TaZn (P4/nmm); DFT (r2SCAN); unit cell volume (4 atoms) 66.32 Å³; volume per atom 16.58 Å³
double perovskite Ba$_2$MoNiO$_6$; MACE-MPA-0 (machine-learned potential); conventional cell volume (40 atoms) 549.3 Å³
AgCu$_2$Pd (P4/mmm); vdW-DF3-opt1; volume of the conventional unit cell 54.45 Å³; number of atoms in the cell 4
F$_4$K$_2$O$_2$Tc (C2/m); DFT (r2SCAN); volume of the unit cell 266.2 Å³; number of atoms in the cell 18; volume per atom 14.79 Å³